First-principles data

## Bi₃ScO₆ (R3̄)
G0W0 from r2SCAN, before the exciton results
calculated G0W0 band gap without excitonic effects: 3.81 eV

## Cd6SeS3Te2 (C2)
Stillinger-Weber (force field) results
wavenumber of the lowest-lying optical phonon at the Brillouin zone centre (negative if imaginary): 76.54 cm^-1

## half-Heusler TiPtSn
DFT (r2SCAN) results
remark: signs depend on the cell's orientation
d14 coefficient: -7.2 pC/N

## NiPSe₃ (R3̄), 2D sheet, 2-layer stack
rev-vdW-DF2 results
remark: not the ground state
cleaving energy: 0.33 J m⁻²

## TiH₂I₃ (P6₃/mmc)
r2SCAN+U+rVV10 results
ΔE to next VB (same spin): 0.00 eV

## BaSrCaWO₆ (F4̄3m)
hybrid DFT (HSE06) results
calculated band gap: 4.27 eV

## Ca₃YSc₃Te₈ (R3̄m)
r2SCAN+rVV10 results
calculated band gap in the presence of spin-orbit coupling: 0.00 eV

## InZrSbO₆ (P1̄)
r2SCAN+rVV10 results
calculated band gap: 2.92 eV